{"compound": "SrIr₂In₂", "space_group": "I4/mmm", "method": "r²SCAN+rVV10", "net magnetic moment [μB per formula unit]": 0.00}
{"compound": "CaCu₃Se₃", "space_group": "R3̄", "method": "r²SCAN+rVV10", "net magnetic moment [μB per formula unit]": 0.00}